DFT results

Hf4Cu2O [Fd-3m] was studied in r²SCAN, where its net spin moment (with spin-orbit coupling) equals 1.12 μB per formula unit.

Ru4Ta5W [P4/mmm, no. 123] was studied in r²SCAN, where its net spin moment (with spin-orbit coupling) equals 1.32 μB per formula unit.